Calculated properties

ZnSn3Sb4 (zinc tin antimonide) [R3m, #160] / r2SCAN+rVV10 / imaginary dielectric function ε_2 (interband only) at 0.5 eV: 3.1 / imaginary dielectric function ε_2 (interband only) at 0.75 eV: 3.7 / imaginary dielectric function ε_2 (interband only) at 1 eV: 7.2 / imaginary dielectric function ε_2 (interband only) at 1.25 eV: 12 / imaginary dielectric function ε_2 (interband only) at 1.5 eV: 12 / imaginary dielectric function ε_2 (interband only) at 2 eV: 8.8
Ca2RuZn3 [R-3m] / r²SCAN / imaginary dielectric function ε_2 (interband only) at 0.5 eV: 45 / imaginary dielectric function ε_2 (interband only) at 0.75 eV: 34 / imaginary dielectric function ε_2 (interband only) at 1 eV: 37 / imaginary dielectric function ε_2 (interband only) at 1.25 eV: 29 / imaginary dielectric function ε_2 (interband only) at 1.5 eV: 27 / imaginary dielectric function ε_2 (interband only) at 2 eV: 20
La2Zn4GaAl3 intermetallic [P-4m2, #115] / r²SCAN / imaginary dielectric function ε_2 (interband only) at 0.5 eV: 33 / imaginary dielectric function ε_2 (interband only) at 0.75 eV: 26 / imaginary dielectric function ε_2 (interband only) at 1 eV: 29 / imaginary dielectric function ε_2 (interband only) at 1.25 eV: 27 / imaginary dielectric function ε_2 (interband only) at 1.5 eV: 24 / imaginary dielectric function ε_2 (interband only) at 2 eV: 27
ThHfCo2H6 [R-3m] / r²SCAN / imaginary dielectric function ε_2 (interband only) at 0.5 eV: 9.9 / imaginary dielectric function ε_2 (interband only) at 0.75 eV: 14 / imaginary dielectric function ε_2 (interband only) at 1 eV: 12 / imaginary dielectric function ε_2 (interband only) at 1.25 eV: 7.7 / imaginary dielectric function ε_2 (interband only) at 1.5 eV: 7.7 / imaginary dielectric function ε_2 (interband only) at 2 eV: 9.3
Sc2CuAl9 [P4/mmm] / r²SCAN / imaginary dielectric function ε_2 (interband only) at 0.5 eV: 72 / imaginary dielectric function ε_2 (interband only) at 0.75 eV: 56 / imaginary dielectric function ε_2 (interband only) at 1 eV: 46 / imaginary dielectric function ε_2 (interband only) at 1.25 eV: 44 / imaginary dielectric function ε_2 (interband only) at 1.5 eV: 57 / imaginary dielectric function ε_2 (interband only) at 2 eV: 36
Sc2TiRu3 intermetallic [P4/mmm, #123] / r²SCAN / imaginary dielectric function ε_2 (interband only) at 0.5 eV: 35 / imaginary dielectric function ε_2 (interband only) at 0.75 eV: 15 / imaginary dielectric function ε_2 (interband only) at 1 eV: 5.5 / imaginary dielectric function ε_2 (interband only) at 1.25 eV: 3.8 / imaginary dielectric function ε_2 (interband only) at 1.5 eV: 7.8 / imaginary dielectric function ε_2 (interband only) at 2 eV: 20
ScNiZn4 intermetallic [Pmma, #51] / r²SCAN / imaginary dielectric function ε_2 (interband only) at 3 eV: 12 / imaginary dielectric function ε_2 (interband only) at 5 eV: 7.0
YIrPdSi2 (yttrium iridium palladium silicide) [I-4m2, #119] / r²SCAN / imaginary dielectric function ε_2 (interband only) at 0.5 eV: 65 / imaginary dielectric function ε_2 (interband only) at 0.75 eV: 44 / imaginary dielectric function ε_2 (interband only) at 1 eV: 30 / imaginary dielectric function ε_2 (interband only) at 1.25 eV: 30 / imaginary dielectric function ε_2 (interband only) at 1.5 eV: 25 / imaginary dielectric function ε_2 (interband only) at 2 eV: 15